Computed values

compound & symmetry & case & functional & remark & result \\
\hline
AgZn2F6 & C2/m & - & r2SCAN shifted to the HSE06 gap & - & calculated absorption threshold measured from the band-gap energy 0.19 eV; direct absorption edge (α = 10 μm⁻¹) 2.49 eV; absorption coefficient at 589 nm from direct transitions 0.00 per μm; ideal solar cell efficiency η (thickness L = 0.5 μm, direct absorption) 14.5 % \\
Ca2OClF & C2/m & - & r²SCAN & - & [10−1]-direction electron mass 0.51 m_0; electron effective mass along b 0.53 m_0; electron effective mass at 21° from the normal to the ab plane 0.58 m_0 \\
BaSrGeSe4 & P21/m & In substituting for Ge, 1 in 4 & GGA-PBEsol & doubtful & energy of substitution 0.3 eV \\
BiOsO4 & Cmcm & - & r2SCAN linear response, Monte Carlo & - & linear-response Néel temperature T_N 595 K \\
Rb2LiCrS4 & Fddd & - & HSE & - & calculated band gap E_g 1.0 eV \\
BeZn5SSe5 & Pm & at 0.5 GPa & GGA-PBEsol & - & static dielectric constant ε_0 10 \\
Cr2MnRu & P4mm & - & r²SCAN & - & imaginary part of the interband dielectric function at 3 eV 27; imaginary part of the interband dielectric function at 5 eV 11 \\
C2H7N7 & Pnma & - & r2SCAN+rVV10 & - & calculated direct band gap 5.17 eV \\
Ti3NbC2N2 & Pmm2 & - & PET-OMat-S (machine-learned potential) & without LO-TO splitting & highest Γ-point phonon frequency 570 1/cm \\
Ca2ScAgS4 & P2/m & -1.2% uniaxial strain along [100] & GLLB-SC & - & calculated E_g (direct) 2.566 eV \\
double perovskite barium manganese tungstate & - & at 600 K & r2SCAN+U & - & lattice thermal conductivity 2.2 W/m-K; lattice thermal conductivity κ_l in the absence of isotopic disorder 2.2 W/m-K; phonon thermal conductivity κ_ph in grains of size 100 nm 2.0 W/m-K; lattice thermal diffusivity 0.79 mm²/s; volumetric heat capacity at constant volume 2.81 MJ/(m³ K); heat-capacity-weighted anharmonic linewidth-to-frequency ratio in percent 5.5 \\
Cd3GeO5 & P4/nmm & - & derived from HSE06 and from an estimate of the branch point (r2SCAN) & - & shifted branch-point energy relative to the conduction band minimum 0.72 eV \\